r²SCAN predicts that SrHfRh$_2$ (P4/mmm) has a distance to the convex hull of 56 meV atom⁻¹, an E$_{coh}$ per atom of 5.40 eV per atom, a DOS at the Fermi level of 0.35 per eV per atom, an unenhanced Sommerfeld coefficient γ of 3.28 mJ/(mol K²), a density of 9.82 g/cc and a DFT+SOC formation energy of -0.638 eV per atom. r²SCAN gives Sr$_2$Cu$_3$Si (Pmm2) a distance to the convex hull of 79 meV atom⁻¹, an E$_{coh}$ per atom of 3.49 eV per atom, a DOS at the Fermi level of 0.59 per eV per atom, an unenhanced Sommerfeld coefficient γ of 8.34 mJ/(mol K²) and a density of 4.84 g/cc. r2SCAN, harmonic, at constant volume gives HfTi$_2$O (Cmmm) a r2SCAN harmonic phonon heat capacity at 298 K of 85.2 J/(mol K). PBEsol+DMFT predicts that HfZr$_2$CoNi$_2$Al$_3$ (Amm2) has a Sommerfeld constant of 16.326 mJ/(mol K²). r2SCAN, harmonic, at constant volume gives NdN (P6$_3$mc) a r2SCAN harmonic phonon heat capacity at 298 K of 42.4 J/(mol K). As measured, NdN (Fm-3m) has a heat capacity of 11.53 cal/(mol K) (293 K). PBEsol+DMFT gives Ti2PtAl3 (R-3m) a Sommerfeld constant of 17.028 mJ/(mol K²). PBEsol+DMFT gives Cr4MgGa (P4/nmm) (remark: not the ground state) a Sommerfeld constant of 32.838 mJ/(mol K²). r²SCAN gives Y$_2$Ni$_3$ZnGe$_4$ (P$\bar{4}$m2) a distance to the convex hull of 0.0 meV atom⁻¹, an E$_{coh}$ per atom of 4.59 eV per atom, a DOS at the Fermi level of 0.35 per eV per atom, an unenhanced Sommerfeld coefficient γ of 8.3 mJ/(mol K²) and a density of 7.27 g/cc. r2SCAN+U, quasi-harmonic to first order, at constant pressure, with the electrons' part, if any gives Pt$_2$TiO$_6$ (Pbcn) a constant-pressure heat capacity C$_p$ at room temperature calculated with r2SCAN+U of 161.1 J/(mol K). r²SCAN predicts that La$_{12}$Pd$_5$In (Immm) has a distance to the convex hull of 17 meV atom⁻¹, an E$_{coh}$ per atom of 4.45 eV per atom, a DOS at the Fermi level of 0.91 per eV per atom, an unenhanced Sommerfeld coefficient γ of 38.7 mJ/(mol K²) and a density of 6.89 g/cc. r²SCAN gives HoRu₂P₂ (holmium ruthenium phosphide) (I4/mmm, No. 139) a distance to the convex hull of 0.0 meV atom⁻¹, a DOS at the Fermi level of 0.36 per eV per atom, an unenhanced Sommerfeld coefficient γ of 4.25 mJ/(mol K²) and a density of 9.27 g/cc. r²SCAN predicts that Sc3Pt2In (P4/mmm) has a distance to the convex hull of 39 meV atom⁻¹, an E$_{coh}$ per atom of 5.36 eV per atom, a DOS at the Fermi level of 0.56 per eV per atom, an unenhanced Sommerfeld coefficient γ of 7.92 mJ/(mol K²), a density of 9.14 g/cc and a DFT+SOC formation energy of -1.036 eV per atom. r²SCAN gives PdCu5Au6 (Cmmm) a distance to the convex hull of 8 meV atom⁻¹, an E$_{coh}$ per atom of 3.75 eV per atom, a DOS at the Fermi level of 0.29 per eV per atom, an unenhanced Sommerfeld coefficient γ of 8.2 mJ/(mol K²), a density of 14.98 g/cc and a DFT+SOC formation energy of -0.086 eV per atom. r²SCAN predicts that La7Ru3 (Pnma) has a distance to the convex hull of 3 meV atom⁻¹, an E$_{coh}$ per atom of 4.94 eV per atom, a DOS at the Fermi level of 0.83 per eV per atom, an unenhanced Sommerfeld coefficient γ of 19.4 mJ/(mol K²) and a density of 7.11 g/cc. r2SCAN, harmonic gives YCuSb$_2$ (P4/nmm) a high-to-low edge ratio of the lowest-lying vibrational band gap at the r2SCAN level (1 if no gap opens) of 1, a zero-point energy (ZPE) calculated with r2SCAN of 21.6 meV atom⁻¹ and a S$_{vib}$(298 K, r2SCAN) of 167.2 J/(mol K). r2SCAN+rVV10 gives amorphous Si45As6Se49 (remark: a learned potential made the glass) a S$_{vib}$ at room temperature of 3.75 k_B per atom and a zero-point vibrational energy (ZPVE) of 43.0 meV atom⁻¹. r²SCAN predicts that Ba$_2$SrAg$_3$O$_6$ (P4/mmm) has a distance to the convex hull of 64 meV atom⁻¹, an E$_{coh}$ per atom of 4.20 eV per atom, a DOS at the Fermi level of 0.39 per eV per atom, an unenhanced Sommerfeld coefficient γ of 10.9 mJ/(mol K²) and a density of 6.27 g/cc. r²SCAN predicts that Y5Ga4 (C2/m) has a distance to the convex hull of 29 meV atom⁻¹, an E$_{coh}$ per atom of 4.22 eV per atom, a DOS at the Fermi level of 0.48 per eV per atom, an unenhanced Sommerfeld coefficient γ of 10.17 mJ/(mol K²) and a density of 5.38 g/cc. PBEsol+DMFT predicts that MoCrIr6 (P4/mmm) (-1.5% uniaxial strain along [100]) has a Sommerfeld constant of 42.504 mJ/(mol K²). r²SCAN predicts that D022-TiGa$_3$ has a λ$_e$-ph of 0.23, a proportion of the total e-ph coupling strength λ carried by the three lowest-lying branches of 30 %, a SC transition temperature (Tc) of 0.00 K, an anisotropic T$_c$ of 0.00 K, an electronic specific heat coefficient γ including electron-phonon enhancement of 3.7 mJ/(K² mol of formula units) and an electronic density of states N(E$_F$) for both spin directions of 0.32 per eV per atom. In the lab, it shows a Sommerfeld coefficient of 3.6 mJ/(mol K²) (tetragonal). PET-MAD, harmonic, at constant volume, on a structure that the potential relaxed and DFT didn't gives BiPtAlSe₄ (bismuth platinum aluminum selenide) (Pnma, No. 62) a MLIP harmonic C$_V$(298 K) of 163.8 J/(mol K). PBEsol+DMFT predicts that the CoTi$_2$S$_4$(001) surface (C2/m) (film 5.1 angstroms in thickness) has a Sommerfeld constant of 10.885 mJ/(mol K²). r²SCAN gives YScGa$_4$ (F$\bar{4}$3m) a distance to the convex hull of 118 meV atom⁻¹, an E$_{coh}$ per atom of 3.83 eV per atom, a DOS at the Fermi level of 0.35 per eV per atom, an unenhanced Sommerfeld coefficient γ of 4.86 mJ/(mol K²) and a density of 6.23 g/cc. r²SCAN predicts that Sr$_3$Ga$_4$Sn$_2$ (C2/m) has a distance to the convex hull of 8 meV atom⁻¹, an E$_{coh}$ per atom of 3.21 eV per atom, a DOS at the Fermi level of 0.26 per eV per atom, an unenhanced Sommerfeld coefficient γ of 5.49 mJ/(mol K²), a density of 5.19 g/cc and a DFT+SOC formation energy of -0.624 eV per atom. r²SCAN predicts that CsIn3O5 (Pnma) has a S$_{vib}$ at 50 K of 27.9 J/(mol K), a S$_{vib}$ at 100 K of 76.5 J/(mol K), a S$_{vib}$ at 200 K of 162.9 J/(mol K), a S$_{vib}$ at 298 K of 232.2 J/(mol K), a S$_{vib}$ at 600 K of 373.5 J/(mol K) and a S$_{vib}$ at 1000 K of 484.2 J/(mol K). r²SCAN predicts that La$_2$CoNi$_3$As$_4$ (P$\bar{4}$m2) has an E$_{coh}$ per atom of 4.70 eV per atom, a DOS at the Fermi level of 0.26 per eV per atom, an unenhanced Sommerfeld coefficient γ of 6.1 mJ/(mol K²) and a density of 7.90 g/cc. r²SCAN predicts that NbVAl2 (P4/mmm) has a distance to the convex hull of 76 meV atom⁻¹, an E$_{coh}$ per atom of 4.90 eV per atom, a DOS at the Fermi level of 0.35 per eV per atom, an unenhanced Sommerfeld coefficient γ of 3.32 mJ/(mol K²) and a density of 5.27 g/cc. r²SCAN gives Ce$_2$AuSi$_3$ (P$\bar{6}$m2) a distance to the convex hull of 54 meV atom⁻¹, an E$_{coh}$ per atom of 5.01 eV per atom, a DOS at the Fermi level of 1.01 per eV per atom, an unenhanced Sommerfeld coefficient γ of 14.22 mJ/(mol K²), a density of 7.27 g/cc and a DFT+SOC formation energy of -0.805 eV per atom. PBEsol+DMFT predicts that a sheet of PtV2S6 (C2/m) (1 layer) has a Sommerfeld constant of 4.338 mJ/(mol K²). r²SCAN predicts that AuPd$_2$In (P4/mmm) has a lowest optical-branch frequency at the BZ center (negative for an imaginary mode) of 95.66 cm⁻¹, a linear CTE α$_{avg}$ (300 K) of 13.80 ppm/K, an overall Grueneisen parameter (T = 300 K) of 2.658, a heat capacity C$_p$ at room temperature of 100.68 J/(mol K) and an entropy (298.15 K) of 165.32 J/(mol K). a learned potential, harmonic, at constant volume, without any electrons' part, on a structure that the potential relaxed and DFT didn't predicts that Be$_{31}$FeO$_{32}$ (Fmm2) has a MLIP harmonic C$_V$(298 K) of 819 J/(mol K). r2SCAN+rVV10 gives CrTi2S6 (C2/m) a distance to the convex hull of 63 meV atom⁻¹, an E$_{coh}$ per atom of 4.81 eV per atom, a DOS at the Fermi level of 0.27 per eV per atom, an unenhanced Sommerfeld coefficient γ of 5.67 mJ/(mol K²) and a density of 3.27 g/cc.